Crystal; Space group; Functional; Result
Ba₆Co₂N₆O; R-3, rhombohedral; DFT (r2SCAN); "site moments (Ba) 0.03 μB; site moments (Co) 1.48 μB; site moments (O) 0.03 μB; site moments (N) 0.19 μB"
Ag2FeF6; P42/mnm; r2SCAN+U; "site moments (Ag) -0.29 μB; site moments (Fe) 4.00 μB"
B₂CrRu₅Ta₂; P4/mbm, tetragonal; DFT (r2SCAN); "site moments (Ta) -0.03 μB; site moments (Cr) 2.13 μB"
CoGa₂Ir; P4/mmm, tetragonal; DFT (r2SCAN); "site moments (Co) 0.86 μB; site moments (Ir) -0.06 μB"
copper(II) tetrachlorogallate (CuGa₂Cl₈); P2₁/c, monoclinic; r2SCAN+U+rVV10; site moments (Cu) 0.60 μB
CuMn₅O₂₄P₆; P1, triclinic; r2SCAN+U; site moments (Cu) 0.80 μB
orthorhombic perovskite barium plutonate; -; DFT (r2SCAN); site moments (Pu) 3.56 μB
Cu₂GaMgS₄; I-42m, tetragonal; DFT (r2SCAN); "site moments (Cu) 0.17 μB; site moments (S) 0.05 μB"
AuGaNi₄; C2/m, monoclinic; DFT (r2SCAN); site moments (Au) 0.04 μB
BiLa₂SbSc₂; I4mm, tetragonal; r2SCAN+rVV10; "site moments (Sc) 0.66 μB; site moments (Bi) -0.05 μB; site moments (Sb) -0.05 μB"
CuScZr; C2/m, monoclinic; DFT (r2SCAN); "site moments (Sc) 0.14 μB; site moments (Zr) 0.13 μB"
FeRh4Zn2Sn; P4/mmm; DFT (r2SCAN); "site moments (Fe) 3.48 μB; site moments (Rh) 0.33 μB"